| Crystal | Space group | System | Method | Result |
|---|---|---|---|---|
| Co2HfB2 | I4/mmm, #139 | - | r2SCAN | mean atomic volume 10.0 Å^3/atom |
| AgCeBr4 | P2/m, #10 | - | r²SCAN+rVV10 | net magnetization 0.17 μB/atom |
| BiPd8Ca3 | R3m, #160 | - | r2SCAN | real part ε1 of the complex permittivity for 633 nm light -4.8; Im(ε) at 633 nm 19 |
| Pt3Fe3Nb2 | Pmmm, #47 | - | PBEsol | cell length a 3.831 angstrom; lattice parameter b 3.848 angstrom; unit-cell parameter c 7.448 angstrom; theoretical density 14.19 g/cm³; mean nearest-neighbour distance 2.619 angstrom; mean bond length at the Nb site for 12-fold coordination 2.690 angstrom |
| YTc3Si2 | Cmcm | - | r²SCAN+rVV10 | theoretical density 7.37 g/cm³; energy above the lowest-energy combination of other phases 34 meV per atom; E_coh per atom 6.27 eV/atom; density of states at the Fermi level 0.61 per eV per atom |
| AgLa2C | Cmcm, #63 | - | r2SCAN | mean La Bader volume 23.8 Å³; mean Ag Bader volume 30.2 Å³; mean C Bader volume 18.6 Å³ |
| GaRu3Y2 | R-3m, #166 | - | r2SCAN | Y 4d orbital occupancy per atom 2.0; centre of gravity of the occupied Y 4d states with respect to the Fermi energy -2.31 eV; Ru 4d orbital occupancy per atom 7.3; centre of gravity of the occupied Ru 4d states with respect to the Fermi energy -2.37 eV; Ga 4s orbital occupancy per atom 1.1; centre of gravity of the occupied Ga 4s states with respect to the Fermi energy -7.34 eV |
| ZnBi2O6 | P4_2/mnm, #136 | - | r2SCAN | abs. cross section per particle volume (small sphere in water, 400–700 nm) 8.6 μm²/μm³; abs. cross section per particle volume (small sphere in water, 700–1350 nm) 3.4 μm²/μm³ |
| Cu4P3Se4 | P-1, #2 | - | r²SCAN with spin–orbit coupling | valence-band spin-splitting energy 0.00 meV; α (VB spin splitting) 0.00 eV Å; conduction-band spin splitting 0.00 meV; spin-splitting coefficient αCB 0.00 eV Å |
| MgCu5O8 | I-4m2, #119 | - | PBEsol+DMFT at 600 K | magnetic-ion contribution to the states at the poorer edge of the DMFT gap (0 if there is no gap or a wide band sets it) 26 % |
| Fe3Ti3N | Fd-3m, #227 | double counting: fixed, bands: r2scan, kelvin: 600 | r²SCAN+DMFT at 600 K with a fixed double counting, paramagnetic | computed paramagnetic-phase band gap from dynamical mean-field theory 0.0 eV; max. long-lived local moment mz (DMFT, PM phase) 0.75 μ_B; largest instantaneous local magnetic moment along one axis from DMFT 1.92 μ_B |
| Co2RhNi3Sc6 | Immm | - | PBEsol | θD from the mean sound velocity 371.6 K |